r2SCAN+rVV10 gives MgZr$_{2}$SnO$_{6}$ (R$\bar{3}$, no. 148) a volume of the conventional unit cell (hexagonal axes, Z = 6) of 867.0 Å³ and a volume per atom of 14.45 Å³.